According to PET-OMat-S (machine-learned potential), TiCoIrCu intermetallic (P4222) has a minimum optical phonon frequency ω_min at the Γ point (imaginary modes negative) of -33.83 1/cm.
According to Stillinger-Weber (force field), ZnHg3STe3 (R3m) has a minimum optical phonon frequency ω_min at the Γ point (imaginary modes negative) of 27.49 1/cm.
At the DFT (r2SCAN) level, lanthanum yttrium scandium oxide (La2YScO6) (P-6m2) shows a minimum optical phonon frequency ω_min at the Γ point (imaginary modes negative) of 85.92 1/cm, an orientationally averaged electronic relative permittivity εr,∞ of 3.536, a static refractive index n(0) averaged over directions of 1.880 and a refractive index difference ne − no of 0.238.
According to HISS, Co3Ni intermetallic (Pm-3m) (under 6 GPa pressure) has a minimum optical phonon frequency ω_min at the Γ point (imaginary modes negative) of 205.5 1/cm.
According to SG4, Al2InGa intermetallic (P4/mmm) has a minimum optical phonon frequency ω_min at the Γ point (imaginary modes negative) of 48.56 1/cm.
At the DFT-LDA level, MgAgCuIn intermetallic (F-43m) shows a minimum optical phonon frequency ω_min at the Γ point (imaginary modes negative) of 95.51 1/cm.
At the DFT (PBEsol) level, Hf4NbWAl6 intermetallic (C2/m) shows a minimum optical phonon frequency ω_min at the Γ point (imaginary modes negative) of -38.34 1/cm.
At the DFT (r2SCAN) level, Al2CO (R-3m) (+3% biaxial strain in the (11-20) plane) shows a minimum optical phonon frequency ω_min at the Γ point (imaginary modes negative) of 133.6 1/cm.
At the DFT (r2SCAN) level, Pt2Mo-type Ni2V (Immm) shows a minimum optical phonon frequency ω_min at the Γ point (imaginary modes negative) of 189.3 1/cm.
At the SevenNet-l3i5 (machine-learned potential) level, Mn2Co intermetallic (P-3m1) (remark: doubtful) shows a minimum optical phonon frequency ω_min at the Γ point (imaginary modes negative) of 56.60 1/cm.
According to GFN1-xTB (tight binding), skippenite (Bi2Se2Te) (R-3m) (under +2.4% shear between [1-100] and [11-20]) has a minimum optical phonon frequency ω_min at the Γ point (imaginary modes negative) of 50.79 1/cm.
At the hybrid DFT (HSE06) level, Nb3Mo2 intermetallic (I4/mmm) shows a minimum optical phonon frequency ω_min at the Γ point (imaginary modes negative) of 63.63 1/cm.
At the r²SCAN+D3(BJ)-ATM level, magnesium yttrium fluoride (MgY2F8) (C2/m) shows a minimum optical phonon frequency ω_min at the Γ point (imaginary modes negative) of 114.1 1/cm, an orientationally averaged electronic relative permittivity εr,∞ of 2.260 and a static refractive index n(0) averaged over directions of 1.503.
According to PET-MAD-S 1.6 (machine-learned potential), Cu3AuZn4 intermetallic (P4/mmm) has a minimum optical phonon frequency ω_min at the Γ point (imaginary modes negative) of 63.42 1/cm.
According to PET-OMat-S (machine-learned potential), HgAl2 intermetallic (Fm-3m) (same cell size and shape as AuAl2) has a minimum optical phonon frequency ω_min at the Γ point (imaginary modes negative) of 248.5 1/cm.
At the DFT (PBEsol) level, titanium vanadium silicide (TiVSi) (P4/nmm) shows a minimum optical phonon frequency ω_min at the Γ point (imaginary modes negative) of 164.8 1/cm.
According to PET-OMAD-S (machine-learned potential), MgZn3Se3Te (P3m1) has a minimum optical phonon frequency ω_min at the Γ point (imaginary modes negative) of 36.80 1/cm.
At the DFT (r2SCAN) level, calcium platinum manganese silicide (CaPtMnSi2) (I-4m2) shows a minimum optical phonon frequency ω_min at the Γ point (imaginary modes negative) of 118.8 1/cm.
According to PET-OMat-S (machine-learned potential), MgHfPd2 intermetallic (Fm-3m) has a minimum optical phonon frequency ω_min at the Γ point (imaginary modes negative) of 87.55 1/cm.
According to hybrid DFT (HSE06), vanadium cobalt germanide (VCoGe) (F-43m) has a minimum optical phonon frequency ω_min at the Γ point (imaginary modes negative) of 262.9 1/cm.
At the HSE06+D3(BJ) level, gallium(II) sulfide (C2/m) shows a minimum optical phonon frequency ω_min at the Γ point (imaginary modes negative) of 67.95 1/cm.
At the PET-OMAD-S (machine-learned potential) level, ZnLi3 intermetallic (Pm-3m) shows a minimum optical phonon frequency ω_min at the Γ point (imaginary modes negative) of 182.9 1/cm.
According to DFT (r2SCAN), Zn2Cd4S3Se3 (P3m1) has a minimum optical phonon frequency ω_min at the Γ point (imaginary modes negative) of 23.56 1/cm.
According to DFT (PBEsol), strontium palladium oxide (SrPdO3) (P63mc) has a minimum optical phonon frequency ω_min at the Γ point (imaginary modes negative) of -119.5 1/cm, an orientationally averaged electronic relative permittivity εr,∞ of 5.672 and a static refractive index n(0) averaged over directions of 2.382.
At the rVV10 level, Pd2Te2IBr3 (Pm) shows a minimum optical phonon frequency ω_min at the Γ point (imaginary modes negative) of -33.61 1/cm.
At the DFT (PBEsol) level, indium gallium phosphide (In4GaP5) (R3m) shows a minimum optical phonon frequency ω_min at the Γ point (imaginary modes negative) of 39.44 1/cm, a directionally averaged lattice thermal conductivity κL at 300 K of 32.43 W m-1 K-1, a κph(300 K) perpendicular to the c axis of 34.07 W m-1 K-1 and a mean κ_lat of the monoisotopic crystal at T = 300 K of 32.78 W m-1 K-1.
According to hybrid DFT (HSE06), NiAlPSe (R3m) (remark: doubtful: it relaxed to a cell whose proportions differ from the given one's by over 8%) has a minimum optical phonon frequency ω_min at the Γ point (imaginary modes negative) of 61.48 1/cm.
According to DFT (r2SCAN), NaYAs2O7 (C2) (+1% uniaxial strain along [100]) has a minimum optical phonon frequency ω_min at the Γ point (imaginary modes negative) of -25.23 1/cm, an orientationally averaged electronic relative permittivity εr,∞ of 2.892 and a static refractive index n(0) averaged over directions of 1.701.
According to HISS, Fe3Zn intermetallic (Pm-3m) has a minimum optical phonon frequency ω_min at the Γ point (imaginary modes negative) of 181.9 1/cm.
According to SevenNet-l3i5 (machine-learned potential), platinum zinc aluminum silicide (Pt2Zn4AlSi) (P-6m2) has a minimum optical phonon frequency ω_min at the Γ point (imaginary modes negative) of 40.13 1/cm.
At the PET-MAD-S 1.6 (machine-learned potential) level, NbSn2 (I4/mcm) shows a minimum optical phonon frequency ω_min at the Γ point (imaginary modes negative) of 72.08 1/cm.
According to r²SCAN+D3(BJ), BiSb3STe5 (Pm) (ε_[001] = +2.4%, uniaxial) has a minimum optical phonon frequency ω_min at the Γ point (imaginary modes negative) of 32.59 1/cm.